DFT results

Compound	Space group	Functional	Result
Ta2W3N5	Cm	MACE-MPA-0 (machine-learned potential)	unit-cell volume (20 atoms) 205.8 Å³
IrRuO4	P-421m	r2SCAN meta-GGA	unit-cell volume 127.1 Å³; number of atoms in the cell 12; volume per atom 10.59 Å³
Mg4Fe3GaO16B4	Pm	r2SCAN+U	unit-cell volume 268.2 Å³; number of atoms in the cell 28; volume per atom 9.580 Å³
GaInN2	P3m1	DFT (PBEsol)	unit-cell volume 53.59 Å³; number of formula units Z 1; volume per atom 13.40 Å³
Al2Ga3N2Sb3	Cm	DFT (PBEsol)	unit-cell volume 395.2 Å³; number of atoms in the cell 20
Rb2SrCaAs2	P-4m2	r2SCAN meta-GGA	unit-cell volume 224.1 Å³; number of formula units Z 1
zinc germanium dinitride	I-42d	DFT (PBEsol)	unit-cell volume (Z = 4) 180.6 Å³
TlLiKSb	R3m	PET-OMAD-S (machine-learned potential)	unit-cell volume (hexagonal axes, 12 atoms) 373.9 Å³
Rh2Ni2Co5	P-1	r2SCAN meta-GGA	unit-cell volume 104.3 Å³; number of atoms in the cell 9
K3TeF	Pm-3m	r2SCAN+rVV10	unit-cell volume 141.6 Å³; number of formula units Z 1
AlLa3O	Pm-3m	r2SCAN+rVV10	unit-cell volume 126.4 Å³; number of formula units Z 1
Hg3Li	P63/mmc	r2SCAN meta-GGA	unit-cell volume 171.9 Å³; number of atoms in the cell 8; volume per atom 21.49 Å³